Simulation summary

crystal	symmetry	functional	result
aluminum gallium phosphide Al3GaP4	No. 215	GFN1-xTB (tight binding)	conventional cell volume 173.2 Å³; number of formula units Z 1; volume per atom 21.65 Å³
In-Al-Bi compound In3AlBi4	No. 6	MACE-MPA-0 (machine-learned potential)	conventional cell volume 302.3 Å³; number of formula units Z 1
calcium magnesium aluminum selenide Ca2MgAl2Se6	No. 1	optPBE-vdW	conventional cell volume 333.3 Å³; number of formula units Z 1
Fe-Co-Al compound FeCoAl	No. 156	r2SCAN meta-GGA	conventional cell volume 69.66 Å³; number of atoms in the cell 6; volume per atom 11.61 Å³
lithium silver phosphide Li2AgP	No. 194	PW91	conventional cell volume 126.7 Å³; number of atoms in the cell 8
half-Heusler CePdBi	-	r2SCAN meta-GGA	conventional cell volume 323.4 Å³; number of atoms in the cell 12
manganese cobalt silicide Mn2CoSi3	No. 65	r2SCAN meta-GGA	conventional cell volume (12 atoms) 161.0 Å³; volume per atom 13.41 Å³
yavapaiite-type BaGe(PO4)2	-	r²SCAN+U	conventional cell volume (Z = 2) 313.0 Å³
lithium bismuth selenide LiBiSe2	No. 99	r2SCAN meta-GGA	conventional cell volume (4 atoms) 101.5 Å³
cubic K3Bi	-	revPBE+D3(BJ)	conventional cell volume 622.6 Å³; number of atoms in the cell 16; volume per atom 38.91 Å³
Mo5Ge3	I4/mcm	r2SCAN meta-GGA	conventional cell volume 481.3 Å³; number of formula units Z 4
Dy5Cr(BO3)6	No. 147	r2SCAN meta-GGA	conventional cell volume 337.8 Å³; number of formula units Z 1; volume per atom 11.26 Å³